First-principles data

Formula & Symmetry & Method & Remark & net magnetisation [μB per formula unit] \\
\hline
CaThH$_4$ & No. 123 & DFT-r2SCAN & - & 0.00 \\
CuGa$_7$Al$_8$Sb$_{16}$ & No. 1 & HSEsol & - & 0.00 \\
Sr$_4$NiSb$_3$O$_{12}$ & No. 229 & r2SCAN+U & - & 1.79 \\
Cu$_4$NiF$_7$ & No. 216 & DFT-r2SCAN & another spin order may be lower & 3.0 \\
CaMnAs$_2$ & No. 44 & DFT-r2SCAN & - & 0.00 \\
LaMgSnSb & No. 129 & DFT-r2SCAN & - & 0.00 \\
HfCo$_4$Ir & No. 216 & DFT-r2SCAN & - & 7.17 \\
MgZr$_2$Te$_3$ & No. 166 & DFT-r2SCAN & - & 0.00 \\
Mn$_2$Ni$_2$IrGa$_5$ & No. 123 & DFT-r2SCAN & - & 0.00 \\
CaYSc2O5 & Cmcm & DFT-PBE & - & 0.00 \\
Si$_4$BiAs$_5$ & No. 164 & DFT-r2SCAN & - & 0.00 \\
SrC$_2$-II & No. 15 & r2SCAN+rVV10 & - & 0.00 \\
thortveitite-type Mg2As2O7 & C2/m & DFT-r2SCAN & - & 0.00 \\
CrB-type ThCo & - & DFT-r2SCAN & - & 0.00 \\
CrSbS3 & P3m1 & DFT (LDA) & another spin order may be lower & 2.96 \\
antifluorite Li$_2$Te & No. 225 & DFT-r2SCAN & - & 0.00 \\
tetragonal TiBe$_{12}$ & - & r2SCAN+rVV10 & - & 0.00 \\
BaH$_2$B$_2$O$_3$ & No. 157 & DFT-PBE & - & 0.00 \\
Zr6Ni20P13 & P-6 & DFT-r2SCAN & - & 0.00 \\
TlSi$_2$P$_3$ & No. 115 & r2SCAN+rVV10 & - & 0.00 \\
LiSbF$_6$ & No. 163 & DFT-PBE & - & 0.00 \\
NaMnO$_2$ & No. 59 & DFT-HSE06 & - & 0.00 \\
Ti$_4$CoPd & No. 123 & DFT-PBEsol & - & 0.39 \\
Co3AgAu3 & I4mm & DFT-PBEsol & another spin order may be lower & 5.08 \\